Calculated properties

Calculations on In on the Sn site (In(Sn)) (site 2 of 2) in trigonal ordered Sn0.6Ge0.4Se2 (P-3m1) (site fraction 1/9) with r2SCAN+rVV10 (remark: doubtful: it includes the strain energy of another functional's geometry) yield a ΔE_sub of 0.44 eV.

Calculations on orthorhombic Sr3PbS4 (Pmmm) with r2SCAN+rVV10 shifted to the HSE06 gap yield a RI (long-wavelength limit) of 2.40, a high-frequency relative permittivity of 5.77, a n at 589 nm of 2.60, a long-wavelength Δn of 0.162, an optical birefringence at 589 nm of 0.327 and a constringence of 7.5.

Calculations on monoclinic RbTl2RuF8 (P2/m) with r²SCAN yield a Bader volume averaged over Rb sites of 27.2 Å^3, a Bader volume averaged over Tl sites of 32.7 Å^3, a Bader volume averaged over Ru sites of 9.4 Å^3 and a Bader volume averaged over F sites of 16.1 Å^3.

Calculations on rhombohedral potassium magnesium carbonate (R-3m) with PBE+D3 yield an elastic constant C33 of 59.9 GPa, an elastic constant C44 of 10.7 GPa and an elastic constant C66 of 56.6 GPa.

Calculations on Ca2Mg2TaNbN6 (C2) (1 + 1 superlattice) with HSE06 yield an average nearest-neighbor distance around Nb (CN = 5) of 2.062 Å and an average nearest-neighbor distance around Ta (CN = 5) of 2.036 Å.

With r2SCAN+SOC, we obtain for p-type conduction in rhombohedral zinc selenide (R3m) a maximum power factor divided by relaxation time at room temperature of 5.5 ×10¹⁰ W/(m K² s) and a maximum power factor divided by relaxation time at 600 K of 14 ×10¹⁰ W/(m K² s).

Calculations on monoclinic Tm2NCl3 (C2/m) with r2SCAN+rVV10 yield a principal component of the electric field gradient at the nitrogen site of 1.75 ×10²¹ V/m², an asymmetry parameter η of the N EFG tensor of 0.38, an unsigned quadrupole coupling constant (QCC) of N of 0.867 MHz and a frequency of the uppermost N NQR line of 0.733 MHz.

Calculations on tetragonal VWIr6 (P4/mmm) with r²SCAN yield a R(450 nm) of 67 %, a R(550 nm) of 64 %, a R(633 nm) of 66 % and a R(650 nm) of 66 %.

With r²SCAN, we obtain for orthorhombic Ba3Ga3Si (Imm2) a magnetization of 0.019 T and a spin polarization at EF of -12 %.

With r2SCAN with HSE06 band edges, we obtain for C on the O site (C(O)) in monoclinic lithium orthoniobate (P2/c) (at (x, y, z) = (0.27, 0.39, 0.5), Wyckoff 4g) (remark: further charges may be stable) a ZPL (h⁺ capture at q = -2) of 2.97 eV, an E_rel (h⁺ capture at q = -2) of 1.06 eV, a ⟨ħω⟩ (h⁺ capture, initial q = -2) of 68 meV, a lower limit on the Huang–Rhys factor for hole capture by a center of charge -2 of 15.6 and a luminescence band maximum for radiative capture of a hole by the defect with charge -2 of 1.91 eV.

With r²SCAN, we obtain for neutral Si on the Ge site (Si(Ge)) (next to 1 Ge, 2 Si and 1 Sn) in monoclinic ordered Sn0.0625Ge0.125Si0.8125 (Cm) (32 atoms/cell) a calculated maximum gap around the Fermi energy of 0.321 eV and a calculated occupied-unoccupied gap of 0.321 eV.

With r2SCAN+rVV10, we obtain for monoclinic Tl2Sr(SeO3)2 (C2/m) a hole effective mass at 3° from the c* axis of 0.77 m_e, a hole mass along the b-axis of 2.0 m_e and a m* of holes at 3° from the a-axis of 4.6 m_e.